We ran a learned potential, harmonic, on a structure that the potential relaxed and DFT didn't on SrZn$_{2}$O$_{3}$ (Cmc2$_{1}$) and found that its upper edge divided by lower edge of the lowest-frequency gap in the phonon spectrum computed with a machine-learning force field (1 without a gap) is 1.13, its MLIP zero-point energy E$_{ZPE}$ is 55.3 meV atom⁻¹ and its MLIP vibrational entropy S$_{vib}$ at 298 K is 143.4 J/(mol K).
We ran PET-MAD, harmonic, on a structure that the potential relaxed and DFT didn't on W$_{2}$RuC (P6$_{3}$/mmc) and found that its upper edge divided by lower edge of the lowest-frequency gap in the phonon spectrum computed with a machine-learning force field (1 without a gap) is 2.29, its MLIP zero-point energy E$_{ZPE}$ is 50.1 meV atom⁻¹ and its MLIP vibrational entropy S$_{vib}$ at 298 K is 102.0 J/(mol K).
When MnSi15N32 (R-3) (element: Mn) is calculated with a learned potential, harmonic, on a structure that the potential relaxed and DFT didn't, the upper edge divided by lower edge of the lowest-frequency gap in the phonon spectrum computed with a machine-learning force field (1 without a gap) is 1.12, the MLIP zero-point energy E$_{ZPE}$ is 124.7 meV atom⁻¹, the MLIP vibrational entropy S$_{vib}$ at 298 K is 283 J/(mol K), the Mn-projected average phonon frequency ⟨ω⟩ (ML potential) is 372 cm^-1 and the rms displacement of Mn along one axis at 298 K from a machine-learned potential is 0.040 angstrom.
When Ti5Si3 (P63/mcm) is calculated with a learned potential, harmonic, on a structure that the potential relaxed and DFT didn't, the upper edge divided by lower edge of the lowest-frequency gap in the phonon spectrum computed with a machine-learning force field (1 without a gap) is 1, the MLIP zero-point energy E$_{ZPE}$ is 49.8 meV atom⁻¹ and the MLIP vibrational entropy S$_{vib}$ at 298 K is 176.0 J/(mol K). Experimentally, it has a standard entropy of 217.99 J/(mol K) (298 K).
When Zr2AsN2 (P-3m1) is calculated with a learned potential, harmonic, on a structure that the potential relaxed and DFT didn't, the upper edge divided by lower edge of the lowest-frequency gap in the phonon spectrum computed with a machine-learning force field (1 without a gap) is 1.38, the MLIP zero-point energy E$_{ZPE}$ is 59.6 meV atom⁻¹ and the MLIP vibrational entropy S$_{vib}$ at 298 K is 118.5 J/(mol K).
When Sc$_{3}$BeB$_{5}$ (P$\bar{6}$2m) is calculated with a learned potential, harmonic, on a structure that the potential relaxed and DFT didn't, the upper edge divided by lower edge of the lowest-frequency gap in the phonon spectrum computed with a machine-learning force field (1 without a gap) is 1, the MLIP zero-point energy E$_{ZPE}$ is 86.5 meV atom⁻¹ and the MLIP vibrational entropy S$_{vib}$ at 298 K is 108.0 J/(mol K).
When anti-NiAs-type rhodium monoboride (RhB) is calculated with a learned potential, harmonic, on a structure that the potential relaxed and DFT didn't, the upper edge divided by lower edge of the lowest-frequency gap in the phonon spectrum computed with a machine-learning force field (1 without a gap) is 1, the MLIP zero-point energy E$_{ZPE}$ is 62.4 meV atom⁻¹ and the MLIP vibrational entropy S$_{vib}$ at 298 K is 39.6 J/(mol K).
We ran PET-MAD, harmonic, on a structure that the potential relaxed and DFT didn't on GaSi$_{3}$N$_{5}$ (Pm) and found that its upper edge divided by lower edge of the lowest-frequency gap in the phonon spectrum computed with a machine-learning force field (1 without a gap) is 1, its MLIP zero-point energy E$_{ZPE}$ is 104.9 meV atom⁻¹ and its MLIP vibrational entropy S$_{vib}$ at 298 K is 95.4 J/(mol K).
When Ga$_{5}$RuO$_{4}$ (C2/m) is calculated with PET-MAD, harmonic, on a structure that the potential relaxed and DFT didn't, the upper edge divided by lower edge of the lowest-frequency gap in the phonon spectrum computed with a machine-learning force field (1 without a gap) is 1, the MLIP zero-point energy E$_{ZPE}$ is 57.7 meV atom⁻¹ and the MLIP vibrational entropy S$_{vib}$ at 298 K is 225 J/(mol K).
When Cs4Pt (P21/m) is calculated with a learned potential, harmonic, on a structure that the potential relaxed and DFT didn't, the upper edge divided by lower edge of the lowest-frequency gap in the phonon spectrum computed with a machine-learning force field (1 without a gap) is 1.28, the MLIP zero-point energy E$_{ZPE}$ is 8.4 meV atom⁻¹ and the MLIP vibrational entropy S$_{vib}$ at 298 K is 341.5 J/(mol K).
We ran a learned potential, harmonic, on a structure that the potential relaxed and DFT didn't on Ca$_{12}$Se$_{3}$F$_{20}$ (C2) and found that its upper edge divided by lower edge of the lowest-frequency gap in the phonon spectrum computed with a machine-learning force field (1 without a gap) is 1, its MLIP zero-point energy E$_{ZPE}$ is 45.1 meV atom⁻¹ and its MLIP vibrational entropy S$_{vib}$ at 298 K is 864 J/(mol K).
We ran a learned potential, harmonic, on a structure that the potential relaxed and DFT didn't on Sc$_{2}$TaC$_{2}$ (P$\bar{3}$m1) and found that its upper edge divided by lower edge of the lowest-frequency gap in the phonon spectrum computed with a machine-learning force field (1 without a gap) is 1.63, its MLIP zero-point energy E$_{ZPE}$ is 68.7 meV atom⁻¹ and its MLIP vibrational entropy S$_{vib}$ at 298 K is 90.5 J/(mol K).